We ran phonons at Γ and the response to a field (r2SCAN+rVV10) on InSb3Se6 (R3m, no. 160) and found that its AMSET input static dielectric constant ε_0 is 89.3 and its effective POP energy is 21 meV.
When YCu2ScTe4 (P2/m, no. 10) is calculated with phonons at Γ and the response to a field (r2SCAN+rVV10), the AMSET input static dielectric constant ε_0 is 19.0 and the effective POP energy is 22 meV.